Formula  Space group  Functional  Cell volume [Å³]  Number of formula units Z
Sr4In2PN  Amm2  r2SCAN+D3(BJ)  469.9  2